Calculated properties

| formula | symmetry | case | method | remark | result |
|---|---|---|---|---|---|
| monoclinic Na$_3$SnGe$_2$P$_3$ | Cm, monoclinic | - | r2SCAN meta-GGA | - | elastic shear modulus 19 GPa; modulus of elasticity 49 GPa |
| Ti4MnGa3 | Pmm2 | - | r2SCAN meta-GGA | - | d ln M/d ln V 1.82; bulk modulus −V(∂P/∂V) 112 GPa |
| Ru3Pt2Ni | P4/mmm | +0.75% biaxial strain in the (100) plane | HSE06 hybrid DFT | - | min. optical phonon freq. at Γ (imag. as negative) 89.19 cm-1 |
| hexagonal Nb$_4$GeC$_2$Sb | P$\bar{6}$m2, hexagonal | - | r2SCAN meta-GGA | metallic, and in good metals electrons carry most of the heat | Wiedemann–Franz estimate of κ$_e$ at T = 300 K 20 W/m-K; Pugh's ductility index (B/G) 2.27; longitudinal sound velocity v$_L$ 6.11 km s⁻¹; S-wave velocity V$_S$ 3.22 km s⁻¹; v$_m$ 3.60 km s⁻¹; Debye temperature 433 K; glass limit of κ$_{lat}$ 1.1 W/m-K |
| I4/mmm TiAl$_3$ (101) on a R$\bar{3}$m Ge$_4$As$_2$Te$_7$ (0001) substrate | - | - | r2SCAN+rVV10 | - | shortest film–substrate distance 2.67 angstrom; interface dipole barrier 0.0392 eV |
| hexagonal LuPdAs | P$\bar{6}$2m, hexagonal | - | HSE06+SOC | - | undoped Seebeck coefficient at 300 K -6 μV/K; undoped Seebeck coefficient at 600 K -1 μV/K; undoped Seebeck coefficient at 900 K 0 μV/K |
| orthorhombic NaPtPaS$_3$ | Cmcm, orthorhombic | - | r2SCAN+SOC | - | spin-splitting energy ΔE (VB) 0.00 meV; linear spin-splitting coefficient for holes 0.00 eV Å; conduction-electron spin splitting 0.00 meV; conduction-band spin-splitting constant α 0.00 eV Å |
| rhombohedral WCl$_3$ | R$\bar{3}$c, rhombohedral | - | HSE06 hybrid DFT | doubtful: a missing or small moment may come from starting with too little spin, or none | min. optical phonon freq. at Γ (imag. as negative) 89.86 cm-1 |
| LaTiVO6 | P3 | - | r2SCAN meta-GGA | - | elastic shear modulus 50.0 GPa; modulus of elasticity 133 GPa; lateral contraction ratio ν 0.33; density ρ 4.79 g/cm3; bulk modulus −V(∂P/∂V) 128 GPa; universal anisotropy factor A$_U$ 1.7 |
| rhombohedral Ca$_4$NiSe$_6$ | R$\bar{3}$c, rhombohedral | - | PET-OMAD-S (machine-learned potential) | - | min. optical phonon freq. at Γ (imag. as negative) 25.98 cm-1 |
| tetragonal MnRuSi$_4$ | P4/mmm, tetragonal | - | EV93 | - | theoretical bandgap 0.0 eV |
| orthorhombic CoGa$_2$TeO$_8$ | Cmmm, orthorhombic | - | r2SCAN+U | - | volume 10 Å³ per atom |